PBEsol predicts that Ca2SSe (R-3m) has a unit-cell volume (hexagonal axes) of 572.3 Å³ and a number of formula units Z of 6.